With HSE06+SOC, we obtain for p-type carriers in monoclinic As3 Au1 Sn2 in #9 a maximum power factor per unit relaxation time (PF/τ) at 300 K of 5.6 ×10¹⁰ W/(m K² s), a maximum power factor per unit relaxation time (PF/τ) at 600 K of 16 ×10¹⁰ W/(m K² s) and a maximum power factor per unit relaxation time (PF/τ) at 900 K of 26 ×10¹⁰ W/(m K² s). Calculations on p-type carriers in tetragonal Bi2 Cl1 Er1 O4 in #123 with hybrid DFT (HSE06) yield a maximum power factor divided by relaxation time at 300 K with a Seebeck coefficient magnitude of at least 100 μV/K of 9.7 ×10¹⁰ W/(m K² s). Calculations on holes in SnGe2F8 in C2/m with HSE06+SOC yield a maximum power factor per unit relaxation time (PF/τ) at 300 K of 19 ×10¹⁰ W/(m K² s), a maximum power factor per unit relaxation time (PF/τ) at 600 K of 26 ×10¹⁰ W/(m K² s) and a maximum power factor per unit relaxation time (PF/τ) at 900 K of 27 ×10¹⁰ W/(m K² s). Calculations on p-type carriers in hexagonal Li3P in #194 with r²SCAN+SOC (remark: The undoped crystal's own electrons and holes change the coefficient by 10 μV/K or more up to 10¹⁸ per cm³ at 900 K, and the second set's often at heavier doping and lower temperature too. Those values hang on the gap, and on giving electrons and holes the same relaxation time. r2SCAN usually makes a gap too narrow. HSE06 gives these bands a gap of 1.28 eV) yield a maximum power factor per unit relaxation time (PF/τ) at 300 K of 11 ×10¹⁰ W/(m K² s), a maximum power factor per unit relaxation time (PF/τ) at 600 K of 29 ×10¹⁰ W/(m K² s) and a maximum power factor per unit relaxation time (PF/τ) at 900 K of 53 ×10¹⁰ W/(m K² s). With HSE06+SOC, we obtain for p-type carriers in monoclinic Bi1 Mg1 O3 in #14 a maximum power factor per unit relaxation time (PF/τ) at 300 K of 14 ×10¹⁰ W/(m K² s), a maximum power factor per unit relaxation time (PF/τ) at 600 K of 25 ×10¹⁰ W/(m K² s) and a maximum power factor per unit relaxation time (PF/τ) at 900 K of 30 ×10¹⁰ W/(m K² s). Calculations on holes in ZnAl2Se4 in I-4 with HSE06+SOC yield a maximum power factor divided by relaxation time at 300 K with a Seebeck coefficient magnitude of at least 100 μV/K of 14 ×10¹⁰ W/(m K² s). With HSE06+SOC, we obtain for holes in CdZr4(PO4)6 in R-3 a maximum power factor per unit relaxation time (PF/τ) at 300 K of 4.7 ×10¹⁰ W/(m K² s), a maximum power factor per unit relaxation time (PF/τ) at 600 K of 5.0 ×10¹⁰ W/(m K² s) and a maximum power factor per unit relaxation time (PF/τ) at 900 K of 5.0 ×10¹⁰ W/(m K² s). Calculations on p-type carriers in tetragonal N4 Sr1 W1 Zn2 in #121 with HSE06+SOC yield a maximum power factor divided by relaxation time at 300 K with a Seebeck coefficient magnitude of at least 100 μV/K of 16 ×10¹⁰ W/(m K² s).